Computed values

Ba3Nb2Mo2O13 (I4/mmm, #139) by DFT (r2SCAN) => magnetic moment 0.41 μB per formula unit
Cs2Au2UTe4 (C2/m, #12) by r2SCAN+rVV10 => magnetic moment 0.00 μB per formula unit
Mn5SbAs4 (Immm) by DFT (r2SCAN) (remark: another spin order may be lower) => magnetic moment 20.00 μB per formula unit
PrI2Br (Cmcm, #63) by r2SCAN+rVV10 (remark: 4f moments left out) => magnetic moment 0.00 μB per formula unit
MgBON (Pca21) by hybrid DFT (HSE06) => magnetic moment 0.00 μB per formula unit
KSbP2S6 (P1, #1) by DFT (r2SCAN) => magnetic moment 0.00 μB per formula unit
Na2NiO2 (P-3m1, #164) by PBEsol+U+SOC (remark: another spin order may be lower) => magnetic moment 1.62 μB per formula unit
BaTh(PO4)2 (C2/c, #15) by DFT (r2SCAN) => magnetic moment 0.00 μB per formula unit
Li4UO5 (I4/m, #87) by r2SCAN+rVV10 => magnetic moment 0.00 μB per formula unit
Ba23PbMo8O48 (P-1, #2) by r2SCANh => magnetic moment 0.00 μB per formula unit
Li2Fe3SbO8 (Cc, #9) by PBE+U => magnetic moment 0.00 μB per formula unit
Hf3Cu2P4 (P-3m1, #164) by DFT (r2SCAN) => magnetic moment 0.00 μB per formula unit
BaLaRu2O6 (P4/mmm, #123) by DFT (PBEsol) (remark: another spin order may be lower) => magnetic moment 1.92 μB per formula unit
Ni3Cu (P4/mmm, #123) by DFT-LDA (remark: other calculations of this phase find no net moment) => magnetic moment 1.54 μB per formula unit
half-Heusler LiZnAs by r2SCANh => magnetic moment 0.00 μB per formula unit
LaCeN2 (R-3m, #166) by DFT (r2SCAN) (remark: the magnetic order is undecided) => magnetic moment 0.00 μB per formula unit
SrMo2O4 (P4/mmm, #123) by DFT (r2SCAN) => magnetic moment 0.00 μB per formula unit
Tb4Rh7Sb6 (Im-3m, #229) by DFT (r2SCAN) (remark: 4f moments left out) => magnetic moment 0.00 μB per formula unit
MgFe2Ir2 (P4/nmm) by DFT (r2SCAN) => magnetic moment 8.06 μB per formula unit
TlMgF3 (Pm-3m, #221) by r2SCAN+rVV10 => magnetic moment 0.00 μB per formula unit
Sn2GeI6 (Fdd2) by r2SCAN+rVV10 => magnetic moment 0.00 μB per formula unit
NaYMnO4 (Pbcm, #57) by DFT (r2SCAN) => magnetic moment 3.00 μB per formula unit
Ga3RhO6 (Cm, #8) by DFT (r2SCAN) => magnetic moment 0.00 μB per formula unit
Zr2Ga (P6_3/mmc, #194) by DFT (r2SCAN) => magnetic moment 0.00 μB per formula unit